Simulation summary

Task: estimate the r²SCAN result for Y3TiAl8 (space group R3m).
Answer: ρλ figure of merit along the worst transport axis 44.8 ×10⁻¹⁶ Ω m²

Q: What does r2SCAN+rVV10 give for RuIrSb₆ (space group C2/m)?
A: The ρλ figure of merit along the worst transport axis is 42.3 ×10⁻¹⁶ Ω m².

Q: What does r²SCAN give for Ag₆AuIn₂ (space group C2/m)?
A: The ρλ figure of merit along the worst transport axis is 11.9 ×10⁻¹⁶ Ω m².

Q: What does r²SCAN give for Ti₆NbGa₅ (space group Immm)?
A: The ρλ figure of merit along the worst transport axis is 30.4 ×10⁻¹⁶ Ω m² and the spin polarization of the current is 40 %.

Task: estimate the r²SCAN result for Sc₄SiTe₃ (space group P2/c).
Answer: ρλ figure of merit along the worst transport axis 40.2 ×10⁻¹⁶ Ω m²

Q: What does r²SCAN give for TmRh₃B₂ (space group P6/mmm)?
A: The ρλ figure of merit along the worst transport axis is 30.0 ×10⁻¹⁶ Ω m².

Task: estimate the r²SCAN result for VPd₆Zn (space group P4/mmm).
Answer: ρλ figure of merit along the worst transport axis 28.5 ×10⁻¹⁶ Ω m²

Task: estimate the r²SCAN result for Sc₂NiRh₃ (space group R-3m).
Answer: ρλ figure of merit along the worst transport axis 13.8 ×10⁻¹⁶ Ω m²